PBEsol+DMFT run on tetragonal Rh8Co (space group No. 139) finished: highest long-lived on-site d-electron moment in the paramagnetic (PM) phase = 0.706 μB, largest instantaneous d-shell magnetic moment = 1.683 μB, QP mass enhancement = 1.369
PBEsol+D3 run on rhombohedral InSbSeTe2 (space group No. 166), atomically thin sheet, 1 layer thick (remark: doubtful) finished: surface ionisation energy = 5.3 eV